Simulation summary

We ran PBEsol+DMFT on the vanadium selenide V₂Se₃ in R-3c, rhombohedral (remark: not the ground state) and found that its linear specific heat coefficient γ is 28.090 mJ/(mol K²). When HfZrTa₂Nb₂ intermetallic in Cm, monoclinic is calculated with PBEsol+DMFT, the linear specific heat coefficient γ is 19.590 mJ/(mol K²). We ran PBEsol+DMFT on HfTiZn intermetallic in P4/nmm, tetragonal and found that its linear specific heat coefficient γ is 8.181 mJ/(mol K²). We ran PBEsol+DMFT on the (1 0 0) surface plane of diiron phosphide (Fe2P) in Pnma, orthorhombic (slab thickness = 11.0 Å) and found that its linear specific heat coefficient γ is 39.57 mJ/(mol K²). When the (110) surface of Heusler HfNi2Al in Fm-3m (4.3 Å film) is calculated with PBEsol+DMFT, the linear specific heat coefficient γ is 10.924 mJ/(mol K²). When Co₂NiCu₂ intermetallic in R-3m, rhombohedral is calculated with PBEsol+DMFT, the linear specific heat coefficient γ is 89.35 mJ/(mol K²). When the lutetium iron antimonide Lu₃FeSb in P4/mmm, tetragonal (keeping the La₃FeSb lattice) is calculated with PBEsol+DMFT, the linear specific heat coefficient γ is 15.155 mJ/(mol K²). When iron digermanide (FeGe2) in I4/mcm, tetragonal (+1.6% equibiaxial strain in (110)) is calculated with PBEsol+DMFT, the linear specific heat coefficient γ is 34.02 mJ/(mol K²). When the lithium nickel silicide Li₂Ni₃Si in R-3m, rhombohedral is calculated with PBEsol+DMFT, the linear specific heat coefficient γ is 8.214 mJ/(mol K²). We ran PBEsol+DMFT on AgRu intermetallic in Pm-3m, cubic and found that its linear specific heat coefficient γ is 9.288 mJ/(mol K²). When Ta4CoIr5Al6 in I-42m is calculated with PBEsol+DMFT, the linear specific heat coefficient γ is 38.11 mJ/(mol K²). When YPd2Si in P63/mmc is calculated with PBEsol+DMFT, the linear specific heat coefficient γ is 3.976 mJ/(mol K²). When NiTeBr in P-1 is calculated with PBEsol+DMFT, the linear specific heat coefficient γ is 6.723 mJ/(mol K²). We ran PBEsol+DMFT on the tungsten molybdenum oxide WMo₂O₆ in P4₂/mnm, tetragonal and found that its linear specific heat coefficient γ is 11.178 mJ/(mol K²). We ran PBEsol+DMFT on Nb₂MoRu intermetallic in Fm-3m, cubic and found that its linear specific heat coefficient γ is 5.636 mJ/(mol K²). When the platinum nickel aluminum germanide Pt₂Ni₄Al₃Ge₃ in I4/mmm, tetragonal is calculated with PBEsol+DMFT, the linear specific heat coefficient γ is 10.06 mJ/(mol K²).